Simulation summary

With r²SCAN, we obtain for Mg₅Ge₃ in I4/mcm a bulk modulus B of 55 GPa.

With r2SCAN+rVV10, we obtain for Ge4SeS3 in P-1 a bulk modulus B of 30 GPa.

With r2SCAN+U, we obtain for sodium iron double tungstate in P2/c a bulk modulus B of 100 GPa.

With r2SCAN+rVV10, we obtain for Y₃GeTe₂ in Immm a bulk modulus B of 67 GPa.

Calculations on Li₂CuSb in P6₃/mmc with r²SCAN yield a bulk modulus B of 46 GPa.

With r²SCAN, we obtain for Mo₃Ni₂Si₃ in Cmcm a bulk modulus B of 240 GPa.

With r²SCAN, we obtain for Y₂Rh₃IrGa₄ in P4̄m2 a bulk modulus B of 140 GPa.

Calculations on SnGeO4 in Cmmm (no spin) with r2SCAN+U yield a bulk modulus B of 230 GPa.

With r2SCAN+rVV10, we obtain for C₉H₈O₄S in P1̄ a bulk modulus B of 16 GPa.

With r²SCAN, we obtain for NbFeGe₂ in P4/nmm a bulk modulus B of 155 GPa.

Calculations on ZrTi2Ru3 in P4/mmm with GGA-PBEsol yield a bulk modulus B of 219 GPa.

Calculations on Ti₃Cu₂Al in P4/mmm with r²SCAN yield a bulk modulus B of 128 GPa.

With r²SCAN, we obtain for LaYNi2Si2 in P-3m1 a bulk modulus B of 104 GPa.

With r²SCAN, we obtain for ZrNbFe₃Ga in P3̄m1 a bulk modulus B of 150 GPa.

Calculations on RuRhZnSn in F4̄3m with r²SCAN yield a bulk modulus B of 200 GPa.

With r2SCAN+rVV10, we obtain for C₁₁H₁₁NOS₂ in P1̄ a bulk modulus B of 13 GPa.